Simulation summary

formula	space group	functional	result
CuTlK₂Br₅	Cmc2₁	r2SCAN+U+rVV10	average K Bader charge 0.84 e; average Tl Bader charge 0.83 e; average Cu Bader charge 0.54 e; average Br Bader charge -0.61 e
CsTaSiSe5	P-1	r2SCAN+rVV10	average Cs Bader charge 0.82 e; average Ta Bader charge 1.95 e; average Si Bader charge 2.20 e; average Se Bader charge -0.99 e
Cu₂AsO₄	I4₁/amd	r2SCAN+U	average Cu Bader charge 1.03 e; average As Bader charge 2.76 e; average O Bader charge -1.21 e
Ga₃RuSc₂	R3̄m	r2SCAN	average Sc Bader charge 1.49 e; average Ru Bader charge -1.28 e; average Ga Bader charge -0.57 e
Ac3SbS6	Cmc21	r2SCAN+rVV10	average Ac Bader charge 2.10 e; average Sb Bader charge 1.23 e; average S Bader charge -1.25 e
PaAlBa₂O₆	Fm3̄m	r2SCAN	average Ba Bader charge 1.57 e; average Al Bader charge 2.58 e; average Pa Bader charge 2.84 e; average O Bader charge -1.43 e
Ru₂Sr₂GeSi	P4mm	r2SCAN	average Sr Bader charge 1.28 e; average Ru Bader charge -0.83 e; average Ge Bader charge -0.67 e; average Si Bader charge -0.24 e
In₃ZrLa₁₂	P4/mmm	r2SCAN	average La Bader charge 0.50 e; average Zr Bader charge -0.94 e; average In Bader charge -1.69 e
CuPbRbF₆	Imma	r2SCAN+U	average Rb Bader charge 0.93 e; average Pb Bader charge 1.63 e; average Cu Bader charge 1.76 e; average F Bader charge -0.72 e
Zr₃AsN	Cmcm	r2SCAN	average Zr Bader charge 1.28 e; average As Bader charge -1.89 e; average N Bader charge -1.94 e
InIrRuTi	F4̄3m	r2SCAN	average Ti Bader charge 1.55 e; average Ru Bader charge -0.74 e; average Ir Bader charge -1.44 e; average In Bader charge 0.63 e
NpPtK₂O₆	I4/mmm	r2SCAN	average K Bader charge 0.88 e; average Pt Bader charge 1.35 e; average Np Bader charge 2.87 e; average O Bader charge -1.00 e
HfTiMoRh	P4mm	r2SCAN	average Hf Bader charge 1.31 e; average Ti Bader charge 1.26 e; average Mo Bader charge -1.08 e; average Rh Bader charge -1.49 e
C13H14FeO5	P-1	r2SCAN+rVV10	average Fe Bader charge 0.84 e; average H Bader charge 0.04 e; average C Bader charge 0.36 e; average O Bader charge -1.21 e
Pb3SbBr3	P21/m	r2SCAN+rVV10	average Pb Bader charge 0.89 e; average Sb Bader charge -0.77 e; average Br Bader charge -0.63 e
NbBa₂O₄	Pnma	r2SCAN	average Ba Bader charge 1.54 e; average Nb Bader charge 2.17 e; average O Bader charge -1.31 e